| compound | symmetry | functional | remark | result |
|---|---|---|---|---|
| MnCo4InGa2 | Pmmm | r2SCAN | doubtful | conventional cell volume (Z = 1) 101.1 Å³ |
| Mg2Cd4S3Se3 | No. 156 | PBEsol | - | conventional cell volume (Z = 1) 307.3 Å³ |
| C10H10F4N2Zn | No. 14 | r2SCAN+D3(BJ)-ATM | - | conventional cell volume 1024 Å³; number of formula units Z 4 |
| elpasolite CrKCs2F6 | - | LDA+U | - | conventional cell volume (Z = 4) 669.6 Å³ |
| Y2RhSi2 | C2/m | r2SCAN+rVV10 | - | conventional cell volume 389.4 Å³; number of formula units Z 4 |
| TaZrV2N4 | Pmm2 | optPBE-vdW | - | conventional cell volume 82.87 Å³; number of formula units Z 1; volume per atom 10.36 Å³ |
| K2CuNbS4 | Fddd | r2SCAN | - | conventional cell volume (64 atoms) 1697 Å³ |
| CuHg2InS4 | Cm | r2SCAN | - | conventional cell volume (Z = 2) 377.1 Å³ |
| Sc5Pb4 | C2/m | PBEsol | - | conventional cell volume 423.3 Å³; number of atoms in the cell 18 |
| MnNi5 | Cmmm | HSE06 | - | conventional cell volume 138.8 Å³; number of atoms in the cell 12 |
| Sc4InC2Pb | P-6m2 | r2SCAN-L | - | conventional cell volume 149.0 Å³; number of formula units Z 1; volume per atom 18.63 Å³ |
| In3TmSm2Te6 | No. 12 | r2SCAN+rVV10 | - | conventional cell volume (Z = 2) 805.7 Å³ |
| Os4LuYSi4 | No. 65 | PET-OMAD-S (machine-learned potential) | - | conventional cell volume (20 atoms) 324.7 Å³ |
| L10 PdPt | No. 123 | PET-OMat-S (machine-learned potential) | - | conventional cell volume (2 atoms) 30.77 Å³ |
| Zr4TiHf3O4 | No. 156 | PBEsol | - | conventional cell volume 180.0 Å³; number of atoms in the cell 12; volume per atom 15.00 Å³ |
| AuSr2LiP2 | No. 187 | r2SCAN+rVV10 | - | conventional cell volume (Z = 1) 134.3 Å³ |
| Pb3Mg2S5 | No. 166 | r2SCAN+rVV10 | - | conventional cell volume (hexagonal axes) 679.5 Å³; number of atoms in the cell 30 |
| AlCu2BS4 | No. 5 | PBEsol | - | conventional cell volume (16 atoms) 253.8 Å³ |
| NbTe4Br | No. 15 | HSE06 | - | conventional cell volume (24 atoms) 790.8 Å³ |
| Al3B4N7 | R3m | r2SCAN | - | conventional cell volume (hexagonal axes) 329.8 Å³; number of formula units Z 3 |
| Mg2ScSi2 | No. 127 | r2SCAN | - | conventional cell volume (Z = 2) 195.4 Å³ |
| Ti4K4OBr12 | No. 12 | r2SCAN+U+rVV10 | - | conventional cell volume (42 atoms) 1210 Å³; volume per atom 28.82 Å³ |
| NaSnAs | P3m1 | PBEsol | - | conventional cell volume 81.41 Å³; number of formula units Z 1; volume per atom 27.14 Å³ |
| Ga3As2P | No. 156 | PBEsol | - | conventional cell volume 130.7 Å³; number of atoms in the cell 6 |
| Al2TiMo | No. 123 | r2SCAN | - | conventional cell volume 61.52 Å³; number of atoms in the cell 4; volume per atom 15.38 Å³ |
| PtNbS4 | No. 10 | PBE+D3(BJ) | - | conventional cell volume 113.2 Å³; number of atoms in the cell 6; volume per atom 18.86 Å³ |
| Sn3Au4 | No. 139 | HSE06 | - | conventional cell volume 305.1 Å³; number of formula units Z 2 |
| TaNb2C3 | Cm | r2SCAN | - | conventional cell volume (Z = 4) 268.5 Å³ |
| SnCd3S4 | No. 123 | PBEsol | - | conventional cell volume (8 atoms) 165.2 Å³; volume per atom 20.65 Å³ |
| AlGaSe3 | No. 8 | r2SCAN+rVV10 | - | conventional cell volume (Z = 2) 247.2 Å³ |
| Ga2Al3As4Bi | No. 160 | r2SCAN | - | conventional cell volume (hexagonal axes) 736.3 Å³; number of atoms in the cell 30; volume per atom 24.54 Å³ |
| Zn2HgCa2Se5 | No. 119 | r2SCAN+rVV10 | - | conventional cell volume (20 atoms) 564.0 Å³ |